DFT results

Formula & Space group & Functional & Result \\
\hline
BeHgSn2As4 & I-42m & HSEsol & unit cell volume (16 atoms) 388.1 Å³; volume per atom 24.26 Å³ \\
ZrTaC & P2/m & PET-MAD-S 1.6 (machine-learned potential) & cell volume V (6 atoms) 92.39 Å³ \\
LuZrHgGa2 & Cmmm & GGA-PBE & unit cell volume (20 atoms) 408.8 Å³ \\
TmCu2In & Fm-3m & r²SCAN & unit cell volume (16 atoms) 277.0 Å³ \\